- Mg3SiSe4Br2 [Pnma]: r²SCAN magnetic moment 0.00 μB/formula unit
- DyRh2PtB [P4/mmm]: r²SCAN (remark: another spin order may be lower) magnetic moment 4.94 μB/formula unit
- Cs1 Li3 S2 [C2/m]: r²SCAN magnetic moment 0.00 μB/formula unit
- Ba2 Cl4 Cu4 O11 Te4 [P-1]: r²SCAN magnetic moment 0.00 μB/formula unit
- Ca1 Hg2 O3 [P63/mcm]: r²SCAN magnetic moment 0.00 μB/formula unit
- Be1 Mg1 N4 P1 Y1 [I-4]: r²SCAN magnetic moment 0.00 μB/formula unit
- Lu2 N2 Pt1 [I4/mmm]: r²SCAN magnetic moment 0.00 μB/formula unit
- B2 Rh3 Sc1 [P-62m]: r²SCAN magnetic moment 0.00 μB/formula unit
- O6 Sr2 U1 Y1 [P21/c]: r2SCAN+U magnetic moment 1.0 μB/formula unit
- Ge1 Se1 V6 [Pm-3]: GGA-PBE magnetic moment 0.00 μB/formula unit
- Co1 O2 Sn1 [Pmmm]: GGA-PBE magnetic moment 0.00 μB/formula unit
- FeVSiO5 [C2/c]: r²SCAN magnetic moment 3.00 μB/formula unit
- P2 Rh2 Sr1 [I4/mmm]: r²SCAN magnetic moment 0.00 μB/formula unit
- Cs1 Gd1 Os4 Si4 [P4/mmm]: r²SCAN (remark: the magnetic order is undecided) magnetic moment 0.00 μB/formula unit
- Ag1 La5 Si2 [I4/mcm]: r²SCAN magnetic moment 0.00 μB/formula unit
- Ba2 Mn1 Sb4 Ti1 [I-4m2]: GGA-PBE (remark: doubtful; another spin order may be lower) magnetic moment 3.05 μB/formula unit
- Al3 Bi5 Br12 [R-3c]: r2SCAN+rVV10 magnetic moment 0.00 μB/formula unit
- Hf1 Mo2 [Fd-3m]: GGA-PBE magnetic moment 0.00 μB/formula unit
- N4 Zn1 Zr6 [Cmcm]: r²SCAN magnetic moment 0.00 μB/formula unit
- ruthenium diselenide (RuSe2) [Pa-3]: r2SCAN+rVV10 magnetic moment 0.00 μB/formula unit
- Al2 Lu1 O6 Y1 [Pmn21]: GGA-PBE magnetic moment 0.00 μB/formula unit
- CrFeSi2 [Fm-3m]: OFR2 (remark: another spin order may be lower) magnetic moment 1.6 μB/formula unit
- Na2S2O7 [C2/c]: r²SCAN magnetic moment 0.00 μB/formula unit
- Nd1 Zn4 [Cmcm]: r²SCAN (remark: 4f moments left out) magnetic moment 0.00 μB/formula unit